{"formula": "CsRuO3", "sg": "R-3m", "xc": "PBEsol+DMFT", "Sommerfeld coefficient γ [mJ/(mol K²)]": 7.035}
{"formula": "monoclinic NiCo2Se4", "sg": "C2/m", "xc": "PBEsol+DMFT", "Sommerfeld coefficient γ [mJ/(mol K²)]": 14.609}
{"formula": "MgTaCo4Ga2", "sg": "P4/mmm", "case": "uniaxial strain ∥ [110]: +0.75%", "xc": "PBEsol+DMFT", "Sommerfeld coefficient γ [mJ/(mol K²)]": 33.744}
{"formula": "Co2AlSi", "sg": "Fm-3m", "case": "(110) biaxial strain, ε = -0.8%", "xc": "PBEsol+DMFT", "Sommerfeld coefficient γ [mJ/(mol K²)]": 21.176}
{"formula": "TaV2C2", "sg": "R-3m", "xc": "PBEsol+DMFT", "Sommerfeld coefficient γ [mJ/(mol K²)]": 7.605}
{"formula": "YRhGe3", "sg": "I4mm", "xc": "PBEsol+DMFT", "Sommerfeld coefficient γ [mJ/(mol K²)]": 3.685}
{"formula": "HfTiGe2Se8", "sg": "I-4", "xc": "PBEsol+DMFT", "Sommerfeld coefficient γ [mJ/(mol K²)]": 5.69}
{"formula": "Zr2RuSi2", "sg": "Immm", "xc": "PBEsol+DMFT", "Sommerfeld coefficient γ [mJ/(mol K²)]": 6.720}
{"formula": "Co4Ru5", "sg": "I4/mmm", "xc": "PBEsol+DMFT", "Sommerfeld coefficient γ [mJ/(mol K²)]": 36.846}
{"formula": "Zr4NiGaN2", "sg": "P-6m2", "case": "+1.5% biaxial strain in the (0001) plane, other dimensions held", "xc": "PBEsol+DMFT", "Sommerfeld coefficient γ [mJ/(mol K²)]": 19.624}
{"formula": "face-centered cubic Rh", "case": "uniaxial strain ∥ [110]: +2%", "experimental value": "unstrained Rh (fcc, Fm-3m): Sommerfeld coefficient = 4.9 mJ/(mol K²)", "xc": "PBEsol+DMFT", "Sommerfeld coefficient γ [mJ/(mol K²)]": 3.790}
{"formula": "Zr2RhHg", "sg": "P4/mmm", "xc": "PBEsol+DMFT", "Sommerfeld coefficient γ [mJ/(mol K²)]": 15.832}